First-principles data

Task: estimate the vdW-DF-cx result for NbRh3 in Pm-3m.
Answer: conventional cell volume 57.16 Å³ and number of atoms in the cell 4